Calculated properties

orthorhombic Pt₅W (100) surface [Cmmm], slab thickness = 7.8 Å; WC; E_vac − EF 5.21 eV
tetragonal Ga₂AuTi (001) surface [P4/mmm], terminated by a half layer of Ga, with TiAu beneath; r²SCAN; E_vac − EF 4.46 eV
LuNiGa4 [Cmcm], (010) surface, ending in 2 Ga over Ga; r²SCAN; E_vac − EF 4.16 eV
orthorhombic Sn₄Ag₄Y₃ (121) surface [Immm], Ag-terminated, with Sn beneath; r²SCAN; E_vac − EF 4.15 eV
orthorhombic WTbC₂ (101) surface [Pnma], Tb-terminated, with C and Tb beneath; r²SCAN; E_vac − EF 2.60 eV
tetragonal RhPt₂O₆ (100) surface [P4₂/mnm]; r²SCAN; E_vac − EF 6.74 eV
TiTa2Ru4Al [P4/mmm], (110) surface, 6.6 Å film; r²SCAN; E_vac − EF 4.73 eV
TaCo3 [P63/mmc], (10-10) surface, 8.8 Å film; GGA-PBEsol; E_vac − EF 4.53 eV